{"formula": "AuSbTe (001) surface", "sg": "C2/c, #15", "case": "Te-terminated, with Au beneath", "xc": "r²SCAN+rVV10", "surface energy per unit area [J m⁻²]": 0.60}
{"formula": "RbPb2PuO6", "sg": "R3, #146", "xc": "r²SCAN+U", "Bader volume averaged over Rb sites [Å³]": 25.3, "Bader volume averaged over Pb sites [Å³]": 23.4, "Bader volume averaged over Pu sites [Å³]": 13.4, "Bader volume averaged over O sites [Å³]": 16.4}
{"formula": "Tl3BiNp2O9", "sg": "P-3m1, #164", "xc": "hybrid DFT (HSE06)", "theoretical energy gap [eV]": 2.57}
{"formula": "CaInF5", "sg": "C2/c, #15", "xc": "DFT (r2SCAN)", "shear modulus G [GPa]": 27.3, "Young's modulus E [GPa]": 72.8, "Poisson ratio": 0.33, "D_calc [g/cm3]": 3.68, "bulk modulus −V(∂P/∂V) [GPa]": 72.1, "universal anisotropy index A^U": 5.9}
{"formula": "TbFe2Ge2", "sg": "I4/mmm, #139", "xc": "DFT (r2SCAN)", "D_calc [g/cm3]": 8.26, "ΔE vs. competing phases [meV per atom]": -29, "density of states at the Fermi level [per eV per atom]": 0.32}
{"formula": "Ca5Pt2Sn", "sg": "I4/mcm, #140", "xc": "DFT (r2SCAN)", "ρλ product along the least favorable axis [×10⁻¹⁶ Ω m²]": 38.9}
{"formula": "Tl2ScInO6", "sg": "R3, #146", "xc": "DFT (r2SCAN)", "DOS effective mass m_d* of the conduction band [m_e]": 0.26, "effective DOS N_c (T = 300 K) [cm^-3]": 3.4e+18, "energy separation to the next conduction band [eV]": 2.52, "effective mass (holes) [m_e]": 3.4, "valence-band density-of-states effective mass [m_e]": 11, "effective DOS N_v (T = 300 K) [cm^-3]": 9e+20}
{"formula": "ordered Sr0.5Ca1.5Sn (011) surface", "sg": "Pmc21, #26", "case": "CaSn-terminated, with Sr beneath, from the bulk band edges", "xc": "hybrid DFT (HSE06)", "VBM depth below vacuum [eV]": 3.24}
{"formula": "Fr5AuO2Te", "sg": "P4/mmm, #123", "xc": "r²SCAN+rVV10", "EFG V_zz (O) [×10²¹ V/m²]": 11.0, "asymmetry parameter of the electric field gradient at O": 0.00, "O quadrupolar coupling constant C_Q (absolute value) [MHz]": 6.80, "highest pure quadrupole resonance frequency of oxygen [MHz]": 2.04, "EFG V_zz (Te) [×10²¹ V/m²]": 0.53, "asymmetry parameter of the electric field gradient at Te": 0.00}
{"formula": "BaSrMg2F8", "sg": "I-4", "xc": "DFT (r2SCAN)", "K_0 [GPa]": 60}
{"formula": "GeSe2", "sg": "I-42d, #122", "case": "Pt_Ge defect, 1-in-16 replacement", "xc": "DFT (PBEsol)", "theoretical E_LUMO − E_HOMO [eV]": 0.121}
{"formula": "MgRu2O6", "sg": "P321, #150", "xc": "DFT (r2SCAN)", "magnetization M [μB/atom]": 0.00}
{"formula": "LaRu3B2", "sg": "P6/mmm, #191", "xc": "DFT (r2SCAN)", "ħω_ph at 50% of cumulative ρ(77 K) [meV]": 10}
{"formula": "Pd12Pt3In", "sg": "P4/mmm, #123", "xc": "DFT (r2SCAN)", "Bader volume averaged over Pd sites [Å³]": 14.9, "Bader volume averaged over Pt sites [Å³]": 17.0, "Bader volume averaged over In sites [Å³]": 14.2}
{"formula": "BaAgAl3", "sg": "I4mm, #107", "xc": "hybrid DFT (HSE06)", "theoretical energy gap [eV]": 0.00}
{"formula": "InCr(BO3)2", "sg": "R-3", "xc": "Boltzmann equation in r²SCAN", "remark": "without scattering by spins", "max-to-min anisotropy ratio of the phonon thermal conductivity at 300 K from r²SCAN BTE calculations": 1.20, "lowest principal lattice thermal conductivity at 300 K from the phonon Boltzmann equation with r2SCAN force constants [W/(m K)]": 18.49, "directionally averaged lattice contribution to the thermal conductivity at 300 K (DFT, r2SCAN) [W/(m K)]": 21.0}
{"formula": "Ac4N2Te2Se", "sg": "C2/m, #12", "xc": "r²SCAN+rVV10", "splitting of the top two valence bands [eV]": 0.31}
{"formula": "SrNi2(PO4)2", "sg": "R-3, #148", "xc": "hybrid DFT (HSE06)", "theoretical energy gap [eV]": 5.62}
{"formula": "Ba2YAlSe5", "sg": "P-1, #2", "case": "V_Ba defect, Wyckoff site 2i, x = 0.13, y = 0.48, z = 0.29", "xc": "DD-RSH-CAM", "(2+/3+) charge transition level above the VBM [eV]": 0.25, "(2+/3+) charge transition level below the CBM [eV]": 2.78, "(2−/0) charge transition level above the VBM [eV]": 1.01, "(2−/0) charge transition level below the CBM [eV]": 2.03}
{"formula": "CaBiO(CO3)F", "sg": "Pcca, #54", "case": "F_O defect, Wyckoff 4d, x = 0.25, y = 0, z = 0.0", "xc": "DD-RSH-CAM", "remark": "The perfect crystal gains by a distortion that a defect or a carrier set off in another calculation, so it is probably unstable at 0 K, and these numbers are for the undistorted form", "(−/+) charge transition level above the VBM [eV]": 4.74, "(−/+) charge transition level below the CBM [eV]": 0.85}
{"formula": "W2MoSe4Te2", "sg": "P3m1", "case": "+0.75% biaxial strain in the (0001) plane", "xc": "SCAN", "theoretical energy gap [eV]": 0.71}
{"formula": "Cs2PoBr2Cl4", "sg": "I4/mmm", "xc": "r²SCAN+rVV10", "average electron effective mass [m_e]": 0.57}
{"formula": "KPO2F2", "sg": "Pnma, #62", "xc": "DFT (r2SCAN)", "highest polar longitudinal optical phonon frequency [cm⁻¹]": 1369}
{"formula": "Ag4SnSb", "sg": "P4mm, #99", "xc": "DFT (r2SCAN)", "unscreened plasma energy of the conduction electrons [eV]": 6.02, "minimum unscreened plasma energy over polarizations [eV]": 5.08, "lowest plasmon excitation energy [eV]": 11.54, "−Re(ε)/Im(ε) at a wavelength of 633 nm": 0.25, "solar absorptance α_s (opaque) [%]": 30, "luminous transmittance of a 10 nm thick film [%]": 21}